Calculated properties

We ran a learned potential, Reuss's bound at 300 K, on a structure that the potential relaxed and DFT didn't on LiNiAsO4 (Imma) and found that its Reuss bulk modulus at 300 K from a machine-learning interatomic potential is 144.5 GPa.